Calculated properties

Compound & Space group & Functional & Result \\
\hline
CdIn3GeN5 & P2221 & r²SCAN & volume of the unit cell 582.4 Å³; number of formula units Z 4 \\
C₇H₄O₃Pb & #14 & r2SCAN+rVV10 & cell volume 665.4 Å³; number of formula units Z 4; volume per atom 11.09 Å³ \\
YNbSe4 & P2/m & PBE+D3(BJ) & volume of the unit cell 144.6 Å³; number of formula units Z 1; volume per atom 24.10 Å³ \\
ZrTi4S8 & R-3m & r²SCAN & cell volume (hexagonal axes, Z = 3) 736.7 Å³; volume per atom 18.89 Å³ \\
ordered Hf₀.₅Ti₀.₅RuO₄ & #35 & LDA & cell volume V 252.6 Å³; number of atoms in the cell 24 \\
ordered TiSnS₃.₅Se₀.₅ & #156 & PBE+D3(BJ) & volume of the conventional unit cell (12 atoms) 251.5 Å³ \\
δ-AuSn & P63/mmc & r²SCAN & volume of the unit cell 92.17 Å³; number of formula units Z 2 \\
Mo₂Pd₃ & #139 & GGA-PBEsol & cell volume (10 atoms) 146.7 Å³; volume per atom 14.67 Å³ \\
VCoP & Pnma & r²SCAN & unit cell volume 136.6 Å³; number of atoms in the cell 12 \\
SrCdSnGeO₆ & #146 & HSE & unit cell volume (hexagonal axes, Z = 3) 387.0 Å³ \\
zirconium monoarsenide (ZrAs) & #225 & GGA-PBE & conventional cell volume (Z = 4) 163.4 Å³ \\
Nb8Zr & C2/m & SevenNet-l3i5 (machine-learned potential) & unit cell volume (18 atoms) 339.5 Å³; volume per atom 18.86 Å³ \\
graphite (carbon) & #194 & LDA & conventional cell volume 34.02 Å³; number of atoms in the cell 4 \\
CaF2-type cobalt disilicide & - & GGA-PBEsol & unit-cell volume (Z = 4) 151.1 Å³ \\
GdSc₃O₆ & #54 & r²SCAN & volume of the conventional unit cell (80 atoms) 1024 Å³ \\
LaRu₂Al₂B & #123 & HSE & unit-cell volume 99.51 Å³; number of atoms in the cell 6 \\